DFT results

AuScHf2N2 [#194] by LDA -> volume of the unit cell 164.6 Å³, number of atoms in the cell 12
TaRu3 [#25] by MACE-MPA-0 (machine-learned potential) -> volume of the unit cell 59.56 Å³, number of atoms in the cell 4
Ga2Se2Te [#71] by r²SCAN -> volume of the unit cell 250.1 Å³, number of atoms in the cell 10
Na2FeIO6 [#148] by r²SCAN -> volume of the unit cell (hexagonal axes) 330.3 Å³, number of atoms in the cell 30
PdCuSnBi [#25] by PET-OMat-S (machine-learned potential) -> volume of the unit cell 171.3 Å³, number of atoms in the cell 8
ordered Ba0.5Ca0.5CdO2 [#123] by MACE-MPA-0 (machine-learned potential) -> volume of the unit cell 132.4 Å³, number of atoms in the cell 8
Pt5Al [#65] by PET-OMAD-S (machine-learned potential) -> volume of the unit cell 176.4 Å³, number of atoms in the cell 12
CuPt-ordered InGaAs2 [#160] by GGA-PBE -> volume of the unit cell (hexagonal axes) 323.7 Å³, number of formula units Z 3
Sr2AuGaP [P21/m] by r2SCAN+rVV10 -> volume of the unit cell 267.1 Å³, number of formula units Z 2
Ba3AlP3 [#64] by r²SCAN -> volume of the unit cell 1719 Å³, number of atoms in the cell 56
lead hafnate (PbHfO3) [#38] by MACE-MPA-0+D3(BJ) (machine-learned potential) -> volume of the unit cell (Z = 2) 143.7 Å³, volume per atom 14.37 Å³
In2GaSb3 [P-3m1] by r²SCAN -> volume of the unit cell 159.9 Å³, number of formula units Z 1
Ga4Bi3Sb [P-43m] by r²SCAN -> volume of the unit cell (8 atoms) 249.6 Å³
MgAu2Ga [#123] by PET-OMat-S (machine-learned potential) -> volume of the unit cell 70.59 Å³, number of formula units Z 1
ZrS2Br2 [#12] by r2SCAN+D3(BJ) -> volume of the unit cell 526.3 Å³, number of formula units Z 4, volume per atom 26.32 Å³
bcc tantalum metal by MS-B86bl -> volume of the unit cell (2 atoms) 35.59 Å³, volume per atom 17.79 Å³
V5S4 [I4/m] by GGA-PBEsol -> volume of the unit cell 244.3 Å³, number of atoms in the cell 18
ordered Al0.75Ga0.25Te0.5Se0.25S0.25 [#8] by r2SCAN+D3(BJ) -> volume of the unit cell (16 atoms) 441.2 Å³, volume per atom 27.58 Å³
B2 InPd by PET-OMAD-S (machine-learned potential) -> volume of the unit cell 34.26 Å³, number of atoms in the cell 2
CaRbF3 [Pm-3m] by GGA-PBE -> volume of the unit cell (5 atoms) 91.92 Å³
Ca3Ga2Ge4O14 [P321] by r²SCAN -> volume of the unit cell (23 atoms) 279.9 Å³
SrNiScSe3 [#63] by r²SCAN -> volume of the unit cell 539.0 Å³, number of atoms in the cell 24, volume per atom 22.46 Å³
vanadium-gallium (V3Ga) [#194] by GGA-PBE -> volume of the unit cell (8 atoms) 111.9 Å³
Ba2GeTe3 [#15] by r2SCAN+rVV10 -> volume of the unit cell (Z = 4) 928.3 Å³, volume per atom 38.68 Å³